Computed values

According to r²SCAN, LaMg₂Au₂Ge₂ (R3̄m) has a mean La Bader volume of 23.2 Å^3, a mean Mg Bader volume of 6.1 Å^3, a mean Au Bader volume of 29.0 Å^3 and a mean Ge Bader volume of 24.2 Å^3.
At the r²SCAN+rVV10 level, Co2Ga2Ge (P-3m1) shows a bulk modulus of 169 GPa.
At the r²SCAN level, AgPtF₄ (I4/mcm) shows a θCW of 28 K.
At the r²SCAN+rVV10 level, a (110)-oriented K₂NaGaH₂F₄ surface (I4/mmm) shows a γ_surf of 0.40 J/m^2.
According to rev-vdW-DF2, ZrAgGa₂ (P4/mmm) (at 1.5 GPa) has a cell volume per atom of 17.3 Å³/atom.
According to r²SCAN+rVV10, BaSb₃ (C2/m) has a calculated band gap of 0.00 eV.
At the DFT-LDA level, VAu₂ (Cmcm) shows an enthalpy of formation of -0.02 eV/atom.
At the rVV10 level, MoSe₂ (C2/m) (on the lattice of MoTe2) shows a mean density of states in a window of roughly ±0.2 eV centred on EF of 0.464 states/eV per atom.
According to r²SCAN, MnNi2 (C2/m) has an enthalpy of formation of -0.18 eV/atom.
At the r²SCAN shifted to the HSE06 gap level, Ba2CmO4 (Pbam) shows a calculated offset of the absorption onset above the band gap of 0.14 eV, a direct absorption onset at α = 10 μm⁻¹ of 3.39 eV, a 589 nm absorption coefficient due to k-conserving transitions of 7.5 per μm and a limiting efficiency of a 0.5-micrometre-thick solar cell based on the direct absorption spectrum of 22.2 %.
At the r²SCAN+rVV10 level, La₄SiAsS₂ (P2/m) shows an ε1 at 633 nm of 4.9 and an ε2 at 633 nm of 6.0.
At the r²SCAN level, Ti₂NiCu₃ (Fddd) shows a mean Ti Bader volume of 10.2 Å^3, a mean Ni Bader volume of 15.3 Å^3 and a mean Cu Bader volume of 13.7 Å^3.
At the r²SCAN+rVV10 level, Pnma PtGe(101) on P63/mmc Ta4AlC3(0001) shows an ideal work of separation of 4.07 J/m^2, a minimum distance across the interface d_min of 2.56 Å and a Φ(PtGe) − Φ(Ta₄AlC₃) of 0.05 eV.
According to r²SCAN, TaRh2Pd (P4/mmm) has a mean Bader charge on tantalum atoms of 1.59 e, a mean Bader charge on rhodium atoms of -0.54 e and a mean Bader charge on palladium atoms of -0.50 e.
According to r²SCAN, SrMg₂In₄Al (R3̄m) has a reflectivity for light of wavelength 450 nm of 76 %, a reflectivity for light of wavelength 550 nm of 79 %, a reflectivity for light of wavelength 633 nm of 79 % and a reflectivity for light of wavelength 650 nm of 78 %.
At the r²SCAN level, Sc₃Sn (P6₃/mmc) (remark: without LO-TO splitting) shows a highest phonon wavenumber at q = 0 (without LO–TO splitting) of 253 1/cm.